DFT results

formula; symmetry; system; method; ⟨δ⟩ relative to Ir metal [mm/s]
Y2Ir3CuGa4; P-4m2; 193Ir Mössbauer spectrum; r2SCAN; 0.86